compound & space group & case & theory & cubic-to-harmonic force ratio in percent at classical thermal displacements & percentage share of four-phonon interactions in the scattering of heat-conducting phonons & off-diagonal contribution to lattice thermal conductivity in percent \\
\hline
Zn2Ge3O8 & C2/m & at 600 K & r2SCAN & 19 & 12 & 14 \\
Sr2TaN3 & C2/c & at 300 K & r2SCAN & 15 & 9 & 16 \\
SrSc₂O₄ & Fd3̄m & at a temperature of 600 K & r2SCAN & 21 & 7 & 21 \\
Li₄Al₃Ge₃O₁₂I & P4̄3n & at a temperature of 300 K & r2SCAN & 16 & 6 & 9 \\
BiSc₂IrO₈ & Cmmm & at a temperature of 300 K & r2SCAN & 14 & 4 & 2 \\
GdCuO₂ & P6₃/mmc & at a temperature of 600 K & r2SCAN & 28 & 24 & 3 \\
HfP₂S₆ & R3 & at a temperature of 300 K & r2SCAN+rVV10 & 16 & 6 & 1 \\
KV₅Se₈ & Cm & at a temperature of 300 K & r2SCAN & 19 & 11 & 10 \\
Ba₆TeSe₄ & Cmcm & at a temperature of 300 K & r2SCAN+rVV10 & 22 & 14 & 9 \\